We ran strained cells' levels (r2SCAN, without spin-orbit coupling) on pyrite-type MgSe2 (space group Pa-3) and found that its deformation potential constant E1 for electrons is 0.3 eV.
When Cu2Al2SeS3 (space group #5) is calculated with strained cells' levels (r2SCAN, without spin-orbit coupling), the deformation potential constant E1 for electrons is 4.3 eV.
When Mg4Sb2Te (space group R-3m) (temperature: 300, bands: hse06, carriers: electrons, doping: 19) is calculated with strained cells' levels (r2SCAN, without spin-orbit coupling), the deformation potential constant E1 for electrons is 1.7 eV.
We ran strained cells' levels (r2SCAN, without spin-orbit coupling) on Ca6CBi2 (space group Fm-3m) (temperature: 900, bands: hse06, carriers: electrons, doping: 19) and found that its deformation potential constant E1 for electrons is 3.1 eV.